Computed values

Q: What does HLE17 give for NbV2S2Se4 (space group #156) (alternating spin-up and spin-down (11-20) planes) (remark: doubtful)?
A: The net spin moment is 0.00 μB/atom.